Calculated properties

RbAuTiO3 (Imma, No. 74) was studied in hybrid DFT (HSE06), where its unit-cell volume (24 atoms) equals 600.5 Å³ and its volume per atom equals 25.02 Å³.
SrMgPd2Hg (I-4m2, No. 119) was studied in DFT (LDA), where its volume of the conventional unit cell (10 atoms) equals 210.8 Å³.
Within DFT (r2SCAN), MgNbN2 (I4_1/amd, No. 141) is found to have a unit cell volume (16 atoms) of 163.7 Å³.
zinc-blende InSb (F-43m) was studied in MS2, where its cell volume V (Z = 4) equals 277.4 Å³.
Sc4Mg3Fe (P4/mmm, No. 123) was studied in DFT (r2SCAN), where its volume of the conventional unit cell equals 173.7 Å³ and its number of formula units Z equals 1.
Within DFT (PBE), Pd3Ni3GeSi2 (P-6, No. 174) is found to have a cell volume of 118.3 Å³ and a number of atoms in the cell of 9.
Within PET-OMat-S (machine-learned potential), Heusler Co2FeSi is found to have a unit cell volume (Z = 4) of 177.3 Å³.
Within DFT (r2SCAN), Mn3Sb2As (Cmcm) is found to have a conventional cell volume (24 atoms) of 483.4 Å³.
Within DFT (r2SCAN), RaPtBr6 (R-3m, No. 166) is found to have a cell volume V (hexagonal axes) of 771.6 Å³ and a number of formula units Z of 3.
Na3Np4O12 (R-3, No. 148) was studied in r2SCAN+U, where its cell volume (hexagonal axes) equals 847.0 Å³ and its number of atoms in the cell equals 57.
Within GFN1-xTB (tight binding), Co4NiSi10 (R-3m, No. 166) is found to have a unit cell volume (hexagonal axes) of 623.7 Å³, a number of formula units Z of 3 and a volume per atom of 13.86 Å³.
Within rev-vdW-DF2, BiNSe2F6 (Cmmm, No. 65) (remark: doubtful: two programs disagree under rev-vdW-DF2) is found to have a unit cell volume of 371.5 Å³, a number of formula units Z of 2 and a volume per atom of 18.57 Å³.
Na3Nb2BiO9 (P-3m1, No. 164) was studied in MACE-MPA-0 (machine-learned potential), where its unit cell volume equals 202.7 Å³, its number of atoms in the cell equals 15 and its volume per atom equals 13.51 Å³.
Within DFT (r2SCAN), Cu2ZnSiTe2Se2 (C2, No. 5) is found to have a unit cell volume of 380.0 Å³ and a number of formula units Z of 2.
ZrSe2 (P2_1/m, No. 11) was studied in GFN1-xTB (tight binding) (remark: doubtful: it relaxed to a cell whose proportions differ from the given one's by over 8%), where its unit cell volume equals 139.2 Å³, its number of atoms in the cell equals 6 and its volume per atom equals 23.21 Å³.
Within DFT (PBEsol), Cs2InCrI6 (Fm-3m, No. 225) (remark: not the ground state) is found to have a unit-cell volume (40 atoms) of 1626 Å³ and a volume per atom of 40.65 Å³.